We ran r2SCAN on the 121Sb Mössbauer effect in LaPdSbO6 (space group P-31c) and found that its isomer shift against InSb (Sb) is 7.36 mm/s, its quadrupole coupling (Sb) is -2.11 mm/s, its field gradient Vzz (Sb) is 4.82 ×10²¹ V/m² and its field gradient's asymmetry (Sb) is 0.00.
We ran r2SCAN+rVV10 on AuBr2 (space group P-1) and found that its electron density of states mass is 2.1 m_e, its effective density of conduction states at 300 K is 7.9e+19 per cm³, its distance to the next conduction band is 0.03 eV, its hole mass is 2.1 m_e, its hole density of states mass is 3.2 m_e and its effective density of valence states at 300 K is 1.4e+20 per cm³.
When MnFe5Ni4 (space group P4mm) is calculated with PBEsol, the energy of formation is 0.00 eV/atom.
When SrRh4P3 (space group P4/mmm) is calculated with r2SCAN, the phonon-limited resistivity at 300 K is 21.0 μΩ cm.